{"formula": "triclinic Cr7(PO4)6", "sg": "#2", "xc": "r2SCAN+rVV10", "remark": "the magnetic order is undecided", "total spin moment [μB/formula unit]": 4.00}